First-principles data

At the r²SCAN+U level, rhombohedral Ba₂MnPdO₆ (#166) shows a DOS effective mass m_d* of the conduction band of 4.1 m0, an effective density of states for electrons at T = 300 K of 2e+20 per cm³, an energy offset of the next same-spin conduction band of 0.12 eV, a hole effective mass of 17 m0, a hole DOS mass m_dh of 13 m0 and a valence band effective density of states N_v at 300 K of 1.1e+21 per cm³.

At the r²SCAN+rVV10 level, CsCmS4 (P4/nbm) shows a DOS effective mass m_d* of the conduction band of 2.7 m0, an effective density of states for electrons at T = 300 K of 1.1e+20 per cm³, an energy offset of the next same-spin conduction band of 0.20 eV, a hole effective mass of 0.66 m0, a hole DOS mass m_dh of 1.5 m0 and a valence band effective density of states N_v at 300 K of 4.6e+19 per cm³.

According to r²SCAN+rVV10, tetragonal KBr₂F (#123) has a DOS effective mass m_d* of the conduction band of 0.91 m0, an effective density of states for electrons at T = 300 K of 2.2e+19 per cm³, an E_CB2 − E_CB1 of 3.79 eV, a hole effective mass of 1.5 m0, a hole DOS mass m_dh of 3.6 m0 and a valence band effective density of states N_v at 300 K of 1.7e+20 per cm³.

According to r²SCAN+rVV10, monoclinic PbTcO₄Br (#12) has a DOS effective mass m_d* of the conduction band of 4.2 m0, an effective density of states for electrons at T = 300 K of 2.1e+20 per cm³, an E_CB2 − E_CB1 of 0.14 eV, a hole effective mass of 2.0 m0, a hole DOS mass m_dh of 9.3 m0 and a valence band effective density of states N_v at 300 K of 7.1e+20 per cm³.

According to r²SCAN+U, monoclinic NaYNiWO₆ (#4) has a DOS effective mass m_d* of the conduction band of 12 m0, an effective density of states for electrons at T = 300 K of 1.1e+21 per cm³, an energy offset of the next same-spin conduction band of 0.00 eV, a hole effective mass of 5.8 m0, a hole DOS mass m_dh of 5.9 m0 and a valence band effective density of states N_v at 300 K of 3.6e+20 per cm³.

According to DFT-r2SCAN, weberite-type Gd₃NbO₇ (#20) has a DOS effective mass m_d* of the conduction band of 1.8 m0, an effective density of states for electrons at T = 300 K of 5.9e+19 per cm³, an energy offset of the next same-spin conduction band of 0.09 eV, a hole effective mass of 2.3 m0, a hole DOS mass m_dh of 2.5 m0 and a valence band effective density of states N_v at 300 K of 9.8e+19 per cm³.

According to r²SCAN+rVV10, orthorhombic Cs₂SnO₂ (#19) has a DOS effective mass m_d* of the conduction band of 3.4 m0, an effective density of states for electrons at T = 300 K of 1.6e+20 per cm³, an E_CB2 − E_CB1 of 0.00 eV, a hole effective mass of 1.6 m0, a hole DOS mass m_dh of 1.5 m0 and a valence band effective density of states N_v at 300 K of 4.6e+19 per cm³.

According to DFT-r2SCAN, triclinic Bi₃B₆O₁₄ (#1) has a DOS effective mass m_d* of the conduction band of 3.8 m0, an effective density of states for electrons at T = 300 K of 1.9e+20 per cm³, an energy offset of the next same-spin conduction band of 3.79 eV, an energy offset to the CBM of the other spin channel of 3.62 eV, a hole effective mass of 2.5 m0 and a hole DOS mass m_dh of 3.8 m0.

According to DFT-r2SCAN, monoclinic Cs₂RbHoF₆ (#14) has a DOS effective mass m_d* of the conduction band of 0.48 m0, an effective density of states for electrons at T = 300 K of 8.4e+18 per cm³, an E_CB2 − E_CB1 of 1.31 eV, a hole effective mass of 34 m0, a hole DOS mass m_dh of 31 m0 and a valence band effective density of states N_v at 300 K of 4.3e+21 per cm³.

At the r²SCAN+rVV10 level, triclinic C₃₆H₂₆S₄ (#2) shows a DOS effective mass m_d* of the conduction band of 3.0 m0, an effective density of states for electrons at T = 300 K of 1.3e+20 per cm³, an E_CB2 − E_CB1 of 0.60 eV, a hole effective mass of 4.0 m0, a hole DOS mass m_dh of 4.4 m0 and a valence band effective density of states N_v at 300 K of 2.3e+20 per cm³.

According to r²SCAN+rVV10, triclinic MnH₃C₇O₃ (#2) has a DOS effective mass m_d* of the conduction band of 13 m0, an effective density of states for electrons at T = 300 K of 1.1e+21 per cm³, an E_CB2 − E_CB1 of 1.02 eV, a hole effective mass of 35 m0, a hole DOS mass m_dh of 15 m0 and a valence band effective density of states N_v at 300 K of 1.5e+21 per cm³.

At the DFT-r2SCAN level, monoclinic K₄BiNp₃O₁₂ (#12) shows a DOS effective mass m_d* of the conduction band of 5.6 m0, an effective density of states for electrons at T = 300 K of 3.3e+20 per cm³, an energy offset of the next same-spin conduction band of 0.00 eV, a hole effective mass of 13 m0, a hole DOS mass m_dh of 8.2 m0 and a valence band effective density of states N_v at 300 K of 5.9e+20 per cm³.